Calculations on rhombohedral Co3 V1 (R-3m) with PET-OMat-S (machine-learned potential) yield a unit cell volume (hexagonal axes, Z = 9) of 392.3 Å³.
Calculations on orthorhombic Ge1 O4 Zr1 (Pmn21) with r²SCAN yield a unit cell volume (12 atoms) of 132.9 Å³.
Calculations on cubic Ga3 Mo1 O6 (Ia-3) with r²SCAN yield a unit cell volume of 841.6 Å³ and a number of atoms in the cell of 80.
With GGA-PBEsol, we obtain for NaTlS (P3m1) a unit cell volume (Z = 1) of 79.15 Å³ and a volume per atom of 26.38 Å³.
Calculations on tetragonal Ba3 Ca1 (P4/mmm) with GGA-PBEsol yield a unit cell volume of 213.8 Å³ and a number of atoms in the cell of 4.
Calculations on trigonal Al6 Cu1 Ni2 Pt1 (P3m1) with GGA-PBEsol yield a conventional cell volume of 144.1 Å³ and a number of formula units Z of 1.
Calculations on wurtzite MgTe with PET-OMAD-S (machine-learned potential) yield a volume of the conventional unit cell (4 atoms) of 133.3 Å³.
Calculations on cubic Cu3 O12 Ru4 (Im-3) with r²SCAN+U yield a unit-cell volume of 398.2 Å³, a number of atoms in the cell of 38 and a volume per atom of 10.48 Å³.